Calculated properties

DFT-r2SCAN gives Mn12Ge4N3 (space group P4/m) a unit cell volume of 251.4 Å³ and a number of atoms in the cell of 19.
SevenNet-l3i5 (machine-learned potential) gives rhombohedral CsLuCl4 (space group R-3m) a cell volume V (hexagonal axes, Z = 3) of 571.8 Å³.
DFT-r2SCAN gives monoclinic strontium metaniobate (space group C2/m) a cell volume of 265.0 Å³, a number of atoms in the cell of 18 and a volume per atom of 14.72 Å³.
PBE+D3(BJ) gives CrMn3O8 (space group R-3m) a unit-cell volume (hexagonal axes) of 391.7 Å³ and a number of formula units Z of 3.
DFT-r2SCAN gives half-Heusler TiNiPb (space group F-43m) a volume of the unit cell of 216.1 Å³ and a number of atoms in the cell of 12.
SevenNet-l3i5 (machine-learned potential) gives monoclinic SrLaPd4As4 (space group C2/m) a unit cell volume (20 atoms) of 404.6 Å³.
optB88-vdW predicts that tetragonal Na2SeI4 (space group I4/mmm) has a cell volume of 521.9 Å³, a number of formula units Z of 2 and a volume per atom of 37.28 Å³.
DFT-PBE predicts that orthorhombic FeRh3Pb5 (space group Fmmm) has a unit cell volume (Z = 8) of 1565 Å³.
r2SCAN+D4 predicts that rhombohedral Ga2ZrI6 (space group R-3) has a cell volume V (hexagonal axes, 27 atoms) of 1042 Å³ and a volume per atom of 38.61 Å³.
DFT-r2SCAN gives orthorhombic Tl2FeFCl3 (space group Immm) (remark: not the ground state) a cell volume of 339.4 Å³ and a number of atoms in the cell of 14.
GAM gives orthorhombic ordered CdSe0.5S0.5 (space group Cmmm) a unit cell volume (16 atoms) of 489.6 Å³.
optB88-vdW gives ThCr2Si2-type LaCo2Si2 a unit-cell volume of 163.3 Å³, a number of formula units Z of 2 and a volume per atom of 16.33 Å³.
DFT-r2SCAN predicts that SrGa2S2Se2 (space group Cccm) has a unit cell volume (Z = 4) of 716.5 Å³ and a volume per atom of 25.59 Å³.
r2SCAN+rVV10 gives chalcopyrite BeSiAs2 (space group I-42d) a cell volume of 300.6 Å³ and a number of atoms in the cell of 16.
DFT-HSE06 gives orthorhombic Ba2Pd3Bi3 (space group Immm) a unit cell volume of 916.7 Å³ and a number of formula units Z of 4.
DFT-r2SCAN gives Ca2ZnAl3 (space group P63/mmc) a volume of the unit cell of 248.6 Å³ and a number of atoms in the cell of 12.